Simulation summary

When the (211) facet of bcc Ba (Ba-terminated, with Ba beneath) is calculated with r2SCAN meta-GGA, the perpendicular relaxation of the outermost barium atoms away from the slab's central plane is -0.13 angstrom.
We ran r2SCAN meta-GGA on Ba2Ir3As4 (space group Fmmm) and found that its electric field gradient (EFG) V$_{zz}$ at barium nuclei is 6.70 ×10²¹ V/m², its asymmetry parameter of the electric field gradient at Ba is 0.62, its absolute value of eQV_zz/h at the barium nucleus is 38.2 MHz, its frequency of the uppermost Ba NQR line is 20.3 MHz, its electric field gradient (EFG) V$_{zz}$ at arsenic nuclei is -13.5 ×10²¹ V/m² and its asymmetry parameter of the electric field gradient at As is 0.01.
We ran r2SCAN meta-GGA on Cr4 Cu1 Fe1 S4 Se4 (space group No. 216) and found that its average frequency weighted by the Cu partial VDOS is 105 1/cm, its average frequency weighted by the Fe partial VDOS is 212 1/cm, its average frequency weighted by the Cr partial VDOS is 225 1/cm, its average frequency weighted by the Se partial VDOS is 161 1/cm and its average frequency weighted by the S partial VDOS is 266 1/cm.
When Au2 Cu2 Pd1 Zn2 (space group No. 12) is calculated with r2SCAN meta-GGA, the plasma frequency is 7.51 eV, the Fermi-surface rms average of v$_{F}$ is 10.5 ×10⁵ m/s, the bulk resistivity × electron mean free path is 9.37 ×10⁻¹⁶ Ω m², the minimum plasma frequency is 6.87 eV, the maximum plasma energy ħω_p is 8.25 eV and the resistivity × MFP along the best axis is 7.96 ×10⁻¹⁶ Ω m².
We ran r2SCAN meta-GGA on Mg5 Pt6 Ta1 (space group No. 65) and found that its ΔH$_{f}$ is -0.85 eV per atom.
We ran r²SCAN+rVV10 on C$_{14}$H$_{15}$Br$_{2}$NO (space group No. 2) and found that its mean net atomic charge of C from Bader analysis is 0.15 e, its mean net atomic charge of H from Bader analysis is 0.04 e, its mean net atomic charge of O from Bader analysis is -1.26 e, its mean net atomic charge of N from Bader analysis is -1.28 e and its mean net atomic charge of Br from Bader analysis is -0.09 e.
We ran SevenNet-0 (machine-learned potential) on substitutional Cd on the In site (9-fold site) in In3 Sr2 (space group No. 12) (1/18 substitution) and found that its substitution energy is 0.11 eV.
We ran SG4 on Al5N4As (space group Imm2) and found that its density of states N(E) averaged over approximately E$_{F}$ ± 0.2 eV is 0.107 states/eV per atom.
We ran r²SCAN with HSE06 band edges on an O self-interstitial in 3R-CuAlO$_{2}$ and found that its E$_{ZPL}$ (hole capture, initial charge -1) is 2.08 eV, its Franck-Condon shift d$_{FC}$ for capture of a hole by a center of charge -1 is 0.43 eV, its average phonon energy for hole capture in charge state -1 is 45 meV, its lower bound on the HR factor for hole capture at charge -1 is 9.6 and its peak emission energy E$_{em}$ for hole capture at charge -1 (if radiative) is 1.65 eV.
When CaRh4P3 (space group P4/mmm) is calculated with r2SCAN meta-GGA, the mean atomic volume is 15.0 Å³/atom.
We ran r2SCAN meta-GGA on SrMgAgSi2 (space group I-4m2) and found that its D(E$_{F}$) is 0.21 per eV per atom.
We ran AM05 on the (100) facet of Nb1 Sb1 Si1 (space group No. 129) (9.1 Å thick) (remark: doubtful: it includes the strain energy of another functional's geometry) and found that its surface formation energy is 1.86 J/m^2.
We ran DFT (PBEsol) on substitutional C on the Si site (next to 8 Mo and 2 Si) in Mo5 Si3 (space group No. 15) (1/12 substitution) and found that its density of states N(E) averaged over approximately E$_{F}$ ± 0.4 eV is 0.684 states/eV per atom.
We ran r2SCAN meta-GGA on Np1 O6 Pb1 Pt1 (space group No. 163) and found that its total magnetic moment per atom is 0.00 μB/atom.
We ran r²SCAN+rVV10 on the Ir(111)/PbWO$_{4}$(101) (scheelite type) interface and found that its separation between the metal and substrate slabs is 2.22 angstrom.
When holes in Ca2Zr7O16 (space group R-3) is calculated with r²SCAN + SOC, the highest power factor normalised by the relaxation time at 300 K is 6.6 ×10¹⁰ W/(m K² s), the highest power factor normalised by the relaxation time at 600 K is 12 ×10¹⁰ W/(m K² s) and the highest power factor normalised by the relaxation time at 900 K is 15 ×10¹⁰ W/(m K² s).